Computed values

Q: What does r2SCAN+rVV10 give for BaHI (P4/nmm) (at 300 K)?
A: The frequency below which phonons contribute 50% of κ_L is 49 cm^-1 and the frequency below which phonons contribute 90% of κ_L is 84 cm^-1.

Q: What does DFT-LDA give for Ca2Rb2H4ClF (I4/mmm)?
A: The conduction-band effective mass is 0.45 m₀.

Task: estimate the GGA-PBEsol result for ZnMg3STe3 (R3m).
Answer: formation energy from the elements -0.8 eV/atom

Q: What does phonons alone in r2SCAN, at 300 K give for zirconium zinc oxide (Zr3ZnO) (Cmcm)?
A: The electronic mean free path ℓ at T = 300 K from r²SCAN, with any spin–orbit coupling correction included is 3.0 nm and the resistivity due to phonon scattering at 300 K, calculated with the r2SCAN functional and any correction for spin-orbit interaction is 55.00 μΩ·cm.